Simulation summary

[r²SCAN] HfMnCuRh (space group F4̄3m, No. 216), on the lattice of HfMnIrRh: lowest zone-center optical phonon frequency (negative if imaginary) = 117.7 cm-1